Computed values

At the r²SCAN level, GdPdPt3 intermetallic (C2) shows a cell volume V of 538.8 Å³ and a number of formula units Z of 6.
According to r²SCAN, Cd3MnTe4 (cadmium manganese telluride) (I-42m) has a cell volume V of 549.0 Å³ and a number of atoms in the cell of 16.